Task: estimate the r2SCAN+U shifted to the HSE06 gap result for hureaulite-type Co$_{5}$(HPO$_{4}$)$_{2}$(PO$_{4}$)$_{2}$·4H$_{2}$O.
Answer: direct absorption edge (α = 1 μm⁻¹) 4.96 eV, calculated absorption onset energy minus bandgap 0.14 eV, direct absorption edge (α = 10 μm⁻¹) 6.92 eV, direct optical absorption coefficient α at λ = 589 nm 0.00 per μm and ideal solar cell efficiency for a 0.5 μm thick absorber with direct absorption only 0.0 %

Q: What does r2SCAN+U shifted to the HSE06 gap give for CaMnGe2O6 (space group C2/c)?
A: The direct absorption edge (α = 1 μm⁻¹) is 3.80 eV, the calculated absorption onset energy minus bandgap is 0.89 eV, the direct absorption edge (α = 10 μm⁻¹) is 5.50 eV, the direct optical absorption coefficient α at λ = 589 nm is 0.00 per μm and the ideal solar cell efficiency for a 0.5 μm thick absorber with direct absorption only is 0.7 %.